DFT results

Sc2Co3Si (space group R-3m) by DFT (r2SCAN) → per-atom electron population of the occupied Sc(3d) states 2.0, occupied Sc 3d band centre relative to E_F -2.19 eV, per-atom electron population of the occupied Co(3d) states 7.9, occupied Co 3d band centre relative to E_F -2.26 eV, per-atom electron population of the occupied Si(3p) states 3.2, occupied Si 3p band centre relative to E_F -4.02 eV
Na2CuF6 (space group P2_1/c) by DFT (r2SCAN) → per-atom electron population of the occupied Cu(3d) states 8.6, Cu 3d-band center vs. VBM (occupied states) -4.28 eV, per-atom electron population of the occupied F(2p) states 5.6, F 2p-band center vs. VBM (occupied states) -2.07 eV
Rh2NiSb (space group Pmmn) by DFT (r2SCAN) → per-atom electron population of the occupied Sb(5p) states 3.3, occupied Sb 5p band centre relative to E_F -5.20 eV
Mg2NiRhP2 (space group Ibam) by DFT (r2SCAN) → per-atom electron population of the occupied Ni(3d) states 8.9, occupied Ni 3d band centre relative to E_F -2.46 eV, per-atom electron population of the occupied Rh(4d) states 8.5, occupied Rh 4d band centre relative to E_F -3.45 eV, per-atom electron population of the occupied P(3p) states 4.3, occupied P 3p band centre relative to E_F -4.57 eV
K2CaPaSe4 (space group P2/m) by r2SCAN+rVV10 → per-atom electron population of the occupied K(3p) states 6.0, K 3p-band center vs. VBM (occupied states) -14.48 eV, per-atom electron population of the occupied Pa(6d) states 2.4, per-atom electron population of the occupied Pa(5f) states 1.8, Pa 5f-band center vs. VBM (occupied states) -0.98 eV, per-atom electron population of the occupied Se(4p) states 4.9
La2PtCu4Ga3 (space group P-4m2) by DFT (r2SCAN) → per-atom electron population of the occupied La(5d) states 2.2, occupied La 5d band centre relative to E_F -2.53 eV, per-atom electron population of the occupied La(4f) states 0.2, occupied La 4f band centre relative to E_F -1.84 eV, per-atom electron population of the occupied Pt(5d) states 9.1, occupied Pt 5d band centre relative to E_F -3.21 eV
Sc2Ir4GaSi3 (space group P-4m2) by DFT (r2SCAN) → per-atom electron population of the occupied Ga(4p) states 2.3, occupied Ga 4p band centre relative to E_F -4.30 eV, per-atom electron population of the occupied Si(3p) states 2.8, occupied Si 3p band centre relative to E_F -4.47 eV
AuSb2Se (space group C2/m) by DFT (r2SCAN) → per-atom electron population of the occupied Au(5d) states 9.6, occupied Au 5d band centre relative to E_F -5.26 eV, per-atom electron population of the occupied Sb(5s) states 1.9, occupied Sb 5s band centre relative to E_F -9.16 eV, per-atom electron population of the occupied Sb(5p) states 3.1, occupied Sb 5p band centre relative to E_F -3.51 eV
Rb3La3HfS8 (space group R-3m) by r2SCAN+rVV10 → per-atom electron population of the occupied Rb(4p) states 6.0, Rb 4p-band center vs. VBM (occupied states) -9.81 eV, per-atom electron population of the occupied La(5d) states 1.7, per-atom electron population of the occupied La(4f) states 0.2, La 4f-band center vs. VBM (occupied states) -0.71 eV, per-atom electron population of the occupied Hf(5d) states 2.5
Ra2CaReO6 (space group Fm-3m) by DFT (r2SCAN) → per-atom electron population of the occupied Re(5d) states 4.0, occupied Re 5d band centre relative to E_F -6.28 eV, per-atom electron population of the occupied O(2p) states 5.1, occupied O 2p band centre relative to E_F -4.41 eV
ZnAuTe2 (space group I-42d) by r2SCAN+rVV10 → per-atom electron population of the occupied Zn(3d) states 10, occupied Zn 3d band centre relative to E_F -7.11 eV, per-atom electron population of the occupied Au(5d) states 9.7, occupied Au 5d band centre relative to E_F -4.10 eV, per-atom electron population of the occupied Te(5s) states 1.9, occupied Te 5s band centre relative to E_F -11.48 eV